Calculated properties

Na2YTiS4 (space group P2/m, monoclinic) by DFT (r2SCAN) -> fully spin-polarised energy range at the top of the valence band 1.49 eV, onset of opposite-spin states above the bottom of the conduction band 0.44 eV
Cs2KGdBr6 (space group Fm-3m, cubic) by r²SCAN+rVV10 -> fully spin-polarised energy range at the top of the valence band 0.00 eV, onset of opposite-spin states above the bottom of the conduction band 0.91 eV
EuAl3(BO3)4 (europium aluminum borate) (space group C2, monoclinic) by DFT (r2SCAN) -> fully spin-polarised energy range at the top of the valence band 0.12 eV, onset of opposite-spin states above the bottom of the conduction band 3.90 eV
Y2Mo2O7 (space group I41/a) by r²SCAN+U -> fully spin-polarised energy range at the top of the valence band 1.97 eV, onset of opposite-spin states above the bottom of the conduction band 1.27 eV